First-principles data

Co7Pt (P-6m2), (0001) surface by RPBE => adsorption energy of atomic nitrogen at the GGA-RPBE level -0.20 eV
(110) CaGdTl₂ surface (Fm3̄m) by RPBE (remark: relaxed again to a volume 8% larger than its try's) => adsorption energy of atomic nitrogen at the GGA-RPBE level -0.49 eV